| crystal | space group | system | theory | osmium isomer shift δIS (rel. to Ir-189 source) [mm/s] |
|---|---|---|---|---|
| OsNa2F6 | P-31m | 189Os Mössbauer spectroscopy | r²SCAN | 1.57 |
| RaCaOsO6 | P312 | 189Os Mössbauer spectrum | r²SCAN | -2.79 |
| OsPb2NaO6 | P21/c | 189Os Mössbauer spectroscopy | r²SCAN | -1.51 |
| OsYRb2O6 | Fm-3m | 189Os Mössbauer spectroscopy | r²SCAN | -1.72 |
| OsBaNa2O5 | Immm | 189Os Mössbauer spectroscopy | r²SCAN | -0.86 |